{"formula": "rubidium actinium uranium oxide Rb₃AcU₂O₉", "sg": "P3̄m1, No. 164", "xc": "r2SCAN", "Rb 4p orbital occupancy per atom": 5.9, "band center ε_4p − E_VBM of occupied Rb states [eV]": -9.36, "Ac 6d orbital occupancy per atom": 1.1, "band center ε_6d − E_VBM of occupied Ac states [eV]": -2.40, "Ac 5f orbital occupancy per atom": 0.5, "band center ε_5f − E_VBM of occupied Ac states [eV]": -1.97}
{"formula": "intermetallic NbVMo₄", "sg": "P4/mmm, No. 123", "xc": "r2SCAN", "Nb 4d orbital occupancy per atom": 4.2, "centre of gravity of the occupied Nb 4d states with respect to the Fermi energy [eV]": -2.43, "V 3d orbital occupancy per atom": 3.8, "centre of gravity of the occupied V 3d states with respect to the Fermi energy [eV]": -1.77, "Mo 4d orbital occupancy per atom": 5.2, "centre of gravity of the occupied Mo 4d states with respect to the Fermi energy [eV]": -2.48}
{"formula": "Pb2SnAs2S6", "sg": "P-3", "xc": "r2SCAN+rVV10", "Pb 6s orbital occupancy per atom": 2.0, "band center ε_6s − E_VBM of occupied Pb states [eV]": -8.09, "Pb 6p orbital occupancy per atom": 1.5, "Sn 5s orbital occupancy per atom": 1.9, "band center ε_5s − E_VBM of occupied Sn states [eV]": -5.77, "Sn 5p orbital occupancy per atom": 1.6}
{"formula": "intermetallic Ti₂TaCu", "sg": "P4/mmm, No. 123", "xc": "r2SCAN", "Ti 3d orbital occupancy per atom": 2.9, "centre of gravity of the occupied Ti 3d states with respect to the Fermi energy [eV]": -1.67, "Ta 5d orbital occupancy per atom": 4.1, "centre of gravity of the occupied Ta 5d states with respect to the Fermi energy [eV]": -2.07, "Cu 3d orbital occupancy per atom": 9.6, "centre of gravity of the occupied Cu 3d states with respect to the Fermi energy [eV]": -3.64}
{"formula": "SrPdGaAl", "sg": "R3m", "xc": "r2SCAN", "Al 3p orbital occupancy per atom": 2.4, "centre of gravity of the occupied Al 3p states with respect to the Fermi energy [eV]": -2.67}
{"formula": "lanthanum copper arsenide LaCu₂As₂", "sg": "P4/nmm, No. 129", "xc": "r2SCAN", "La 5d orbital occupancy per atom": 2.1, "La 4f orbital occupancy per atom": 0.2, "centre of gravity of the occupied La 4f states with respect to the Fermi energy [eV]": -2.12, "Cu 3d orbital occupancy per atom": 9.7, "centre of gravity of the occupied Cu 3d states with respect to the Fermi energy [eV]": -3.77, "As 4s orbital occupancy per atom": 1.6}
{"formula": "barium cobalt osmium oxide Ba₄CoOs₂O₁₂", "sg": "R3̄m, No. 166", "xc": "r2SCAN+U", "Ba 5p orbital occupancy per atom": 5.9, "centre of gravity of the occupied Ba 5p states with respect to the Fermi energy [eV]": -11.90, "Co 3d orbital occupancy per atom": 7.1, "centre of gravity of the occupied Co 3d states with respect to the Fermi energy [eV]": -3.78, "Os 5d orbital occupancy per atom": 4.8, "centre of gravity of the occupied Os 5d states with respect to the Fermi energy [eV]": -6.43}
{"formula": "barium zinc diphosphate", "sg": "P1̄, No. 2", "xc": "r2SCAN", "O 2p orbital occupancy per atom": 5.1, "band center ε_2p − E_VBM of occupied O states [eV]": -2.75}